DFT results

Crystal; Symmetry; System; Method; Remark; Result
AsFe₂Ni₈; No. 12; -; r²SCAN; -; "plasma energy ħω_p 4.26 eV; root mean square (RMS) electron velocity on the Fermi surface 3.22 ×10⁵ m/s; ρ0 × λ 11.8 ×10⁻¹⁶ Ω m²; lowest plasma frequency ωp 3.89 eV; plasma frequency along the direction where it is highest 4.59 eV; resistivity × MFP along the best axis 9.14 ×10⁻¹⁶ Ω m²"
V2CoSn; Immm; on the lattice of V2CoGa; MS-PBEl; -; "density of states within about 0.2 eV of the Fermi energy 0.730 states/eV per atom; mean Fermi speed 3.097 10⁵ m/s"
ScSbSe2Te; Cm; sheet, 2 layers; mBEEF; doubtful; CBM depth below vacuum 4.66 eV
BaIn₂Te₄; No. 97; -; r2SCAN+rVV10 and r2SCAN; -; "frequency of the strongest IR mode 147 1/cm; band strength A of the most intense IR absorption 441 km/mol; infrared intensity sum 1027 km/mol; highest polar longitudinal optical phonon frequency 181 1/cm"
A15 niobium-germanium; No. 223; (110)-oriented surface, outermost layer half a plane of Ge, subsurface Nb; r²SCAN; -; "surface energy γ̄ (mean of top and bottom surfaces) 2.11 J/m^2; average tensile surface stress (τ11 + τ22)/2 2.4 N/m"
Br₆Li₂NaNp; No. 146; -; r2SCAN+U; -; "EFG tensor eigenvalue Vzz for Na 0.152 ×10²¹ V/m²; EFG asymmetry parameter η at the Na site 0.00; magnitude of e²qQ/h at the Na site 0.382 MHz; highest nuclear quadrupole resonance frequency of sodium 0.191 MHz"
AlAsGa₂In₂P₄; No. 8; ε_[100] = -2.4%, uniaxial; r²SCAN; doubtful; electron effective mass 0.14 m₀
CaI₄Sr; No. 10; -; r2SCAN with spin–orbit coupling; -; "valence-band spin splitting 0.00 meV; valence-band spin-splitting constant 0.00 eV Å; conduction-band spin splitting 0.00 meV; conduction-band spin-splitting coefficient α 0.00 eV Å"
diarsenic trioxide; No. 4; -; r2SCAN+rVV10 and r2SCAN; signs depend on the cell's orientation; "piezoelectric matrix element d14 (strain-charge form) -3.8 pC/N; piezoelectric matrix element d16 (strain-charge form) -0.2 pC/N; piezoelectric matrix element d21 (strain-charge form) -2.0 pC/N; piezoelectric matrix element d22 (strain-charge form) 9.2 pC/N; piezoelectric matrix element d23 (strain-charge form) -2.6 pC/N; piezoelectric matrix element d25 (strain-charge form) -5.3 pC/N"
Al3PAsSb; C2221; -; r²SCAN; -; mh* (harmonic average over directions) 0.331 m₀
LiTlNd2Mo4O16; C2/c; -; r²SCAN; -; elastic stiffness C46 -3.6 GPa
AcOCl(001)/monoclinic Ga₂O₃(100) heterointerface; -; -; r2SCAN+rVV10 with HSE06 band edges; -; "valence band offset (AcOCl relative to Ga₂O₃) -0.0129 eV; conduction band offset (AcOCl relative to Ga₂O₃) 1.51 eV"
ISSm; No. 166; temperature: 300 K; r2SCAN+rVV10; -; "50% quantile of the κL-weighted phonon frequency distribution 36 1/cm; 90% quantile of the κL-weighted phonon frequency distribution 94 1/cm"
NdYCu2O4; P-3m1; -; r²SCAN; -; electron effective mass 0.77 m₀
Cd₂HgTe₃; No. 9; -; r2SCAN+rVV10; -; bulk modulus B 43 GPa
Y2RhSi2; P4/mbm; -; r²SCAN; -; "Y-4d N(EF) per eV per Y atom 0.71; Rh-4d N(EF) per eV per Rh atom 0.34; Si-3p N(EF) per eV per Si atom 0.15"
L12 TaRh3; Pm-3m; -; the bands' velocities (r2SCAN, with PBEsol's spin-orbit correction); -; unscreened plasma frequency (r2SCAN, spin-orbit corrected where applicable) 5.55 eV
BiPt₇Sb₂; No. 139; -; r²SCAN; -; "Im ε_inter at ħω = 0.5 eV 74; Im ε_inter at ħω = 0.75 eV 73; Im ε_inter at ħω = 1 eV 61; Im ε_inter at ħω = 1.25 eV 47; Im ε_inter at ħω = 1.5 eV 37; Im ε_inter at ħω = 2 eV 24"
Cu₂ZnZr; No. 225; (110)-oriented surface, 4.3 Å thick film; GGA-PBEsol; -; surface energy γ 1.76 J/m^2
BiCdHSr; No. 129; -; r2SCAN with spin–orbit coupling; -; "valence-band spin splitting 0.00 meV; valence-band spin-splitting constant 0.00 eV Å; conduction-band spin splitting 0.00 meV; conduction-band spin-splitting coefficient α 0.00 eV Å"
CuO₆Pb₄Zn; No. 12; -; SevenNet-l3i5 (machine-learned potential); doubtful: it relaxed to a cell whose proportions differ from the given one's by over 8%; min. optical phonon freq. at Γ (imag. as negative) -179.3 1/cm
Cl₃Ge; No. 148; -; DFT-LDA; doubtful; mh* (harmonic average over directions) 1.847 m₀
GeMnRhTi; No. 216; in the TiMnRhSn lattice; DFT-LDA; -; net magnetic moment μ 0.00 μ_B/atom
hafnium carbodiimide; No. 60; -; r²SCAN; -; "density ρ 3.80 g/cm³; decomposition energy ΔEd (compound minus competing phases) 25 meV atom⁻¹; E_coh per atom 6.45 eV per atom"
MnO₉V₃; No. 15; -; r2SCAN+U; -; energy separation to the next valence band of the same spin 0.27 eV
Li4WO5; P-1; N on O's site, site 2i at 0.17 0.81 0.57; r2SCAN with HSE06 band edges; -; "number of unpaired spins in charge state +3 0.00; number of unpaired spins in charge state +2 1; number of unpaired spins in charge state +1 0.00; number of unpaired spins in charge state -1 0.00"
Au₃Pd₂Pt₂; No. 12; -; r²SCAN; -; "bare intraband plasma frequency ħω_p 4.99 eV; smallest principal Drude plasma energy ħω_p 4.58 eV; plasmonic quality factor −ε1/ε2 at 633 nm 0.69; absorptance averaged over the solar spectrum in the opaque limit 29 %; T_vis of a 10 nm film 25 %; width of the energy range where the principal components of Re ε differ in sign 0.00 eV"
C₁₆H₁₄BrCuN₂O; No. 2; -; r2SCAN+rVV10; -; volume 10.1 Å³ per atom
NbNiGe; Pnma; (012) surface, no spin; r²SCAN; -; surface energy γ 2.20 J/m^2
IrMg₃; No. 194; -; r²SCAN; -; "width of the energy range where the principal components of Re ε differ in sign 0.00 eV; average interband ε₂ between 800 and 2500 nm 34"
AgHfO₅V; No. 15; -; r²SCAN; -; "conduction-band density-of-states effective mass 1.7 m₀; effective density of states at the conduction band edge at 300 K 5.6e+19 cm^-3; energy separation to the next conduction band 0.16 eV; mh* 6.3 m₀; mh* (DOS) 9.8 m₀; VB effective density of states at 300 K 7.7e+20 cm^-3"
AsPRh; No. 14; temperature: 300 K; r²SCAN; -; "cubic force at classical thermal amplitudes (% of harmonic) 12; percentage of the inverse lifetime of heat-carrying phonons due to four-phonon collisions 2; tunnelling contribution as a percentage of thermal conductivity 0.00"